First-principles data

SiC (space group P3m1, trigonal) / PBE / cell volume 105.0 Å³ / number of atoms in the cell 10
InYSe2 (space group C2/c, monoclinic) / MACE-MPA-0 (machine-learned potential) / volume of the unit cell 424.6 Å³ / number of formula units Z 4
PbBiNpO6 (space group P42nm) / r²SCAN / unit cell volume 311.8 Å³ / number of formula units Z 2 / volume per atom 17.32 Å³
KF2 (space group R-3m, rhombohedral) / r²SCAN / cell volume (hexagonal axes) 377.8 Å³ / number of formula units Z 6